CdZnSeS (R3m)
functional: r2SCAN
cell volume (hexagonal axes, 12 atoms): 287.5 Å³
volume per atom: 23.96 Å³

manganese nickel nitride (Mn3NiN) (P4/mmm, #123)
functional: PBEsol
cell volume (5 atoms): 50.83 Å³
volume per atom: 10.17 Å³

wurtzite SiGe (P63mc)
functional: GFN1-xTB (tight binding)
cell volume: 92.63 Å³
number of formula units Z: 2
volume per atom: 23.16 Å³

CdAu2Ce (Fm-3m, #225)
functional: PET-OMat-S (machine-learned potential)
cell volume (16 atoms): 358.7 Å³

Al3NiTi (Cmcm, #63)
functional: MACE-MPA-0 (machine-learned potential)
remark: doubtful: it relaxed to a cell whose proportions differ from the given one's by over 8%
cell volume (20 atoms): 294.2 Å³

Bi5Ti2Se12 (C2/m, #12)
functional: HSE06
cell volume (Z = 2): 1040 Å³
volume per atom: 27.36 Å³

Ba2Ca2Sb2Se (I4/mmm)
functional: PBEsol
cell volume (14 atoms): 501.7 Å³
volume per atom: 35.83 Å³

Li3AuSe2 (Ibam)
functional: r2SCAN
cell volume: 468.5 Å³
number of atoms in the cell: 24

rutile GeO2 (P42/mnm)
functional: PBEsol
cell volume (Z = 2): 56.91 Å³

InHf (Cmcm, #63)
functional: PBEsol
cell volume (8 atoms): 171.4 Å³
volume per atom: 21.42 Å³

Pt10RhIr (I4/mmm, #139)
functional: r2SCAN
cell volume: 361.5 Å³
number of formula units Z: 2
volume per atom: 15.06 Å³

TiZrSi4 (Amm2, #38)
functional: PBEsol
cell volume: 181.5 Å³
number of atoms in the cell: 12
volume per atom: 15.12 Å³

SbVS4 (C2/m)
functional: r2SCAN+D3(BJ)
cell volume (Z = 2): 251.3 Å³

full-Heusler SnNi2Hf (Fm-3m, #225)
functional: r2SCAN
cell volume (Z = 4): 241.5 Å³

Ag6CuLiO4 (I222, #23)
functional: MACE-MPA-0 (machine-learned potential)
cell volume: 353.9 Å³
number of formula units Z: 2
volume per atom: 14.74 Å³

Pb2FeReO6 (I4/mmm)
functional: r2SCAN+U
cell volume (20 atoms): 255.4 Å³
volume per atom: 12.77 Å³

Cu2KF5 (C2/c, #15)
functional: r2SCAN
cell volume (32 atoms): 447.0 Å³

Ga3Pt2 (P-3m1, #164)
functional: SCAN
cell volume: 79.35 Å³
number of atoms in the cell: 5
volume per atom: 15.87 Å³

CrTi2N3 (Immm, #71)
functional: PET-OMat-S (machine-learned potential)
cell volume (Z = 2): 111.8 Å³

MoCaSrO5 (Pna2_1, #33)
functional: r2SCAN
cell volume (32 atoms): 426.6 Å³
volume per atom: 13.33 Å³

Ga-III (I4/mmm)
functional: PBEsol
cell volume: 35.62 Å³
number of atoms in the cell: 2
volume per atom: 17.81 Å³

CsK2At3 (P-3m1)
functional: PET-MAD-S 1.6+D3(BJ) (machine-learned potential)
cell volume: 314.9 Å³
number of atoms in the cell: 6

WMnBa4LiTeO12 (Cm, #8)
functional: r2SCAN+U
cell volume: 541.2 Å³
number of atoms in the cell: 40

ZrTaC2 (Pmm2)
functional: PBE
cell volume: 50.31 Å³
number of formula units Z: 1
volume per atom: 12.58 Å³